DFT results

[PET-OMat-S (machine-learned potential)] RbNa2P (rubidium sodium phosphide) (space group Pmmn, No. 59): unit-cell volume = 246.5 Å³, number of formula units Z = 2, volume per atom = 30.81 Å³